Computed values

At the r2SCAN meta-GGA level, Ca2CuF8 (space group C2/m) shows an electron effective mass for density of states calculations of 11 m_e, a conduction-band effective DOS at 300 K of 8.5e+20 cm^-3, an energy difference from the first conduction band to the next with the same spin of 0.58 eV, an effective mass of holes of 8.6 m_e, a density-of-states mass md* for holes of 17 m_e and an effective density of states in the valence band at 300 K of 1.7e+21 cm^-3.

At the r2SCAN+rVV10 level, K4OBrCl (space group Cmcm) shows an electron effective mass for density of states calculations of 0.45 m_e, a conduction-band effective DOS at 300 K of 7.6e+18 cm^-3, a ΔE to next CB of 1.77 eV, an effective mass of holes of 1.8 m_e, a density-of-states mass md* for holes of 6.4 m_e and an effective density of states in the valence band at 300 K of 4e+20 cm^-3.

According to r2SCAN+rVV10, C26H26Cu2N8O8 (space group P-1) has an electron effective mass for density of states calculations of 13 m_e, a conduction-band effective DOS at 300 K of 1.1e+21 cm^-3, an energy difference from the first conduction band to the next with the same spin of 0.04 eV, a spin splitting between the conduction band edges of 1.06 eV, an effective mass of holes of 5.2 m_e and an in-plane hole effective mass of 3.5 m_e.

At the r2SCAN+U level, NaMgUBr6 (space group P-31c) shows an electron effective mass for density of states calculations of 6.0 m_e, a conduction-band effective DOS at 300 K of 3.7e+20 cm^-3, an energy difference from the first conduction band to the next with the same spin of 0.00 eV, a spin splitting between the conduction band edges of 0.27 eV, a density-of-states mass md* for holes of 31 m_e and an effective density of states in the valence band at 300 K of 4.4e+21 cm^-3.

According to r2SCAN+rVV10, K3Sm2ErSe6 (space group C2/m) has an electron effective mass for density of states calculations of 1.4 m_e, a conduction-band effective DOS at 300 K of 4e+19 cm^-3, a ΔE to next CB of 0.37 eV, an effective mass of holes of 0.71 m_e, a density-of-states mass md* for holes of 1.3 m_e and an effective density of states in the valence band at 300 K of 3.8e+19 cm^-3.

According to r2SCAN meta-GGA, potassium gallium hydride (space group P4_2/nmc) has an electron effective mass for density of states calculations of 0.80 m_e, a conduction-band effective DOS at 300 K of 1.8e+19 cm^-3, a ΔE to next CB of 0.03 eV, an effective mass of holes of 2.3 m_e, a density-of-states mass md* for holes of 3.9 m_e and an effective density of states in the valence band at 300 K of 1.9e+20 cm^-3.

At the r2SCAN meta-GGA level, Gd2O2(CO3) (space group Cmcm) shows an electron effective mass for density of states calculations of 4.3 m_e, a conduction-band effective DOS at 300 K of 2.3e+20 cm^-3, an energy difference from the first conduction band to the next with the same spin of 0.00 eV, an effective mass of holes of 1.9 m_e, a density-of-states mass md* for holes of 3.4 m_e and an effective density of states in the valence band at 300 K of 1.5e+20 cm^-3.

According to r2SCAN+U+rVV10, Sr2PbMnBr8 (space group P2/m) has an electron effective mass for density of states calculations of 2.5 m_e, a conduction-band effective DOS at 300 K of 1e+20 cm^-3, an energy difference from the first conduction band to the next with the same spin of 0.27 eV, an effective mass of holes of 1.2 m_e, a density-of-states mass md* for holes of 1.3 m_e and an effective density of states in the valence band at 300 K of 3.5e+19 cm^-3.

At the r2SCAN+rVV10 level, Ba2CePaS6 (space group P2_1/c) shows an electron effective mass for density of states calculations of 20 m_e, a conduction-band effective DOS at 300 K of 2.2e+21 cm^-3, an energy difference from the first conduction band to the next with the same spin of 0.00 eV, a spin splitting between the conduction band edges of 0.01 eV, a density-of-states mass md* for holes of 23 m_e and an effective density of states in the valence band at 300 K of 2.7e+21 cm^-3.

According to r2SCAN meta-GGA, TlNpO2(CO3) (space group P6_3/mmc) has an electron effective mass for density of states calculations of 24 m_e, a conduction-band effective DOS at 300 K of 2.9e+21 cm^-3, an energy difference from the first conduction band to the next with the same spin of 0.00 eV, a density-of-states mass md* for holes of 29 m_e, an effective density of states in the valence band at 300 K of 3.9e+21 cm^-3 and a separation of the two highest valence bands in the VBM spin channel of 0.00 eV.

According to r2SCAN+U+rVV10, Na6CoBr8 (space group R-3m) has an electron effective mass for density of states calculations of 18 m_e, a conduction-band effective DOS at 300 K of 1.9e+21 cm^-3, an energy difference from the first conduction band to the next with the same spin of 0.41 eV, an effective mass of holes of 3.0 m_e, a density-of-states mass md* for holes of 3.5 m_e and an effective density of states in the valence band at 300 K of 1.6e+20 cm^-3.

According to r2SCAN meta-GGA, CsZn2HP2O8 (space group Cmce) has an electron effective mass for density of states calculations of 0.52 m_e, a conduction-band effective DOS at 300 K of 9.4e+18 cm^-3, a ΔE to next CB of 2.07 eV, an effective mass of holes of 7.2 m_e, a density-of-states mass md* for holes of 6.6 m_e and an effective density of states in the valence band at 300 K of 4.3e+20 cm^-3.

At the r2SCAN+rVV10 level, Al2GeCl8 (space group C2/m) shows an electron effective mass for density of states calculations of 1.5 m_e, a conduction-band effective DOS at 300 K of 4.6e+19 cm^-3, a ΔE to next CB of 0.29 eV, an effective mass of holes of 4.6 m_e, a density-of-states mass md* for holes of 8.4 m_e and an effective density of states in the valence band at 300 K of 6.1e+20 cm^-3.

At the r2SCAN+U level, Li4FeVTe2O12 (space group P1) shows an electron effective mass for density of states calculations of 4.0 m_e, a conduction-band effective DOS at 300 K of 2e+20 cm^-3, an energy difference from the first conduction band to the next with the same spin of 0.13 eV, an effective mass of holes of 7.5 m_e, a density-of-states mass md* for holes of 8.2 m_e and an effective density of states in the valence band at 300 K of 5.8e+20 cm^-3.

According to r2SCAN+rVV10, C20H10O4 (space group P-1) has an electron effective mass for density of states calculations of 5.9 m_e, a conduction-band effective DOS at 300 K of 3.6e+20 cm^-3, a ΔE to next CB of 0.01 eV, an effective mass of holes of 6.4 m_e, a density-of-states mass md* for holes of 5.7 m_e and an effective density of states in the valence band at 300 K of 3.4e+20 cm^-3.

At the r2SCAN+U+rVV10 level, Na2CaMnBr6 (space group R3) shows an electron effective mass for density of states calculations of 17 m_e, a conduction-band effective DOS at 300 K of 1.7e+21 cm^-3, an energy difference from the first conduction band to the next with the same spin of 0.02 eV, an effective mass of holes of 27 m_e, a density-of-states mass md* for holes of 22 m_e and an effective density of states in the valence band at 300 K of 2.6e+21 cm^-3.

According to r2SCAN meta-GGA, Cs3SnF7 (space group P4/mbm) has an electron effective mass for density of states calculations of 0.66 m_e, a conduction-band effective DOS at 300 K of 1.4e+19 cm^-3, a ΔE to next CB of 0.85 eV, an effective mass of holes of 3.7 m_e, a density-of-states mass md* for holes of 17 m_e and an effective density of states in the valence band at 300 K of 1.7e+21 cm^-3.

According to r2SCAN+rVV10, C9H15NO7S (space group P1) has an electron effective mass for density of states calculations of 1.9 m_e, a conduction-band effective DOS at 300 K of 6.5e+19 cm^-3, a ΔE to next CB of 0.74 eV, an effective mass of holes of 10 m_e, a density-of-states mass md* for holes of 7.9 m_e and an effective density of states in the valence band at 300 K of 5.5e+20 cm^-3.

At the r2SCAN+U level, CaV2O4 (space group P1) shows an electron effective mass for density of states calculations of 14 m_e, a conduction-band effective DOS at 300 K of 1.3e+21 cm^-3, an energy difference from the first conduction band to the next with the same spin of 0.01 eV, an effective mass of holes of 8.3 m_e, a density-of-states mass md* for holes of 6.0 m_e and an effective density of states in the valence band at 300 K of 3.7e+20 cm^-3.

According to r2SCAN meta-GGA, TiCoBi (space group F-43m) has an electron effective mass for density of states calculations of 4.3 m_e, a conduction-band effective DOS at 300 K of 2.2e+20 cm^-3, a ΔE to next CB of 0.35 eV, an effective mass of holes of 1.0 m_e, a density-of-states mass md* for holes of 3.0 m_e and an effective density of states in the valence band at 300 K of 1.3e+20 cm^-3.

At the r2SCAN meta-GGA level, K3Sc3HfS8 (space group R-3m) shows an electron effective mass for density of states calculations of 0.79 m_e, a conduction-band effective DOS at 300 K of 1.8e+19 cm^-3, a ΔE to next CB of 0.14 eV, an effective mass of holes of 0.72 m_e, a density-of-states mass md* for holes of 1.9 m_e and an effective density of states in the valence band at 300 K of 6.6e+19 cm^-3.

According to r2SCAN meta-GGA, Cs3NaZn2F8 (space group P-3m1) has an electron effective mass for density of states calculations of 0.53 m_e, a conduction-band effective DOS at 300 K of 9.8e+18 cm^-3, a ΔE to next CB of 1.62 eV, an effective mass of holes of 17 m_e, a density-of-states mass md* for holes of 26 m_e and an effective density of states in the valence band at 300 K of 3.3e+21 cm^-3.

At the r2SCAN+rVV10 level, Rb2Ag2CaBr6 (space group C2/m) shows an electron effective mass for density of states calculations of 0.40 m_e, a conduction-band effective DOS at 300 K of 6.3e+18 cm^-3, a ΔE to next CB of 1.49 eV, an effective mass of holes of 1.3 m_e, a density-of-states mass md* for holes of 1.8 m_e and an effective density of states in the valence band at 300 K of 6e+19 cm^-3.

According to r2SCAN meta-GGA, Cs2RbRuF6 (space group Fm-3m) has an electron effective mass for density of states calculations of 6.7 m_e, a conduction-band effective DOS at 300 K of 4.3e+20 cm^-3, an energy difference from the first conduction band to the next with the same spin of 1.75 eV, a spin splitting between the conduction band edges of 1.61 eV, an effective mass of holes of 31 m_e and a density-of-states mass md* for holes of 23 m_e.

According to r2SCAN meta-GGA, CsIrF6 (space group P-1) has an electron effective mass for density of states calculations of 38 m_e, a conduction-band effective DOS at 300 K of 5.8e+21 cm^-3, an energy difference from the first conduction band to the next with the same spin of 0.00 eV, a density-of-states mass md* for holes of 22 m_e, an effective density of states in the valence band at 300 K of 2.7e+21 cm^-3 and a separation of the two highest valence bands in the VBM spin channel of 0.00 eV.

At the r2SCAN meta-GGA level, Pb2NdAl3O8 (space group Pn-3m) shows an electron effective mass for density of states calculations of 1.8 m_e, a conduction-band effective DOS at 300 K of 5.9e+19 cm^-3, a ΔE to next CB of 0.00 eV, an effective mass of holes of 2.9 m_e, a density-of-states mass md* for holes of 6.5 m_e and an effective density of states in the valence band at 300 K of 4.1e+20 cm^-3.

According to r2SCAN+rVV10, RbGdBeTe3 (space group Cmcm) has an electron effective mass for density of states calculations of 0.75 m_e, a conduction-band effective DOS at 300 K of 1.6e+19 cm^-3, an energy difference from the first conduction band to the next with the same spin of 0.12 eV, an effective mass of holes of 0.52 m_e, a density-of-states mass md* for holes of 0.98 m_e and an effective density of states in the valence band at 300 K of 2.4e+19 cm^-3.

At the r2SCAN meta-GGA level, Pb3CdF8 (space group Pm-3m) shows an electron effective mass for density of states calculations of 1.4 m_e, a conduction-band effective DOS at 300 K of 4e+19 cm^-3, a ΔE to next CB of 0.79 eV, an effective mass of holes of 5.4 m_e, a density-of-states mass md* for holes of 11 m_e and an effective density of states in the valence band at 300 K of 8.9e+20 cm^-3.

At the r2SCAN meta-GGA level, Cu2GeO3 (space group Cc) shows an electron effective mass for density of states calculations of 0.73 m_e, a conduction-band effective DOS at 300 K of 1.6e+19 cm^-3, a ΔE to next CB of 3.09 eV, an effective mass of holes of 4.2 m_e, a density-of-states mass md* for holes of 7.5 m_e and an effective density of states in the valence band at 300 K of 5.1e+20 cm^-3.

At the r2SCAN+rVV10 level, Sr5Si2As6 (space group Pbam) shows an electron effective mass for density of states calculations of 0.25 m_e, a conduction-band effective DOS at 300 K of 3.2e+18 cm^-3, a ΔE to next CB of 0.18 eV, an effective mass of holes of 0.52 m_e, a density-of-states mass md* for holes of 2.4 m_e and an effective density of states in the valence band at 300 K of 9.5e+19 cm^-3.

According to r2SCAN meta-GGA, sodium hexafluoroplatinate (space group P321) has an electron effective mass for density of states calculations of 28 m_e, a conduction-band effective DOS at 300 K of 3.6e+21 cm^-3, a ΔE to next CB of 0.00 eV, an effective mass of holes of 19 m_e, a density-of-states mass md* for holes of 14 m_e and an effective density of states in the valence band at 300 K of 1.3e+21 cm^-3.

According to r2SCAN+rVV10, TlPaS3 (space group R-3) has an electron effective mass for density of states calculations of 5.4 m_e, a conduction-band effective DOS at 300 K of 3.1e+20 cm^-3, a ΔE to next CB of 0.03 eV, an effective mass of holes of 0.84 m_e, a density-of-states mass md* for holes of 0.84 m_e and an effective density of states in the valence band at 300 K of 1.9e+19 cm^-3.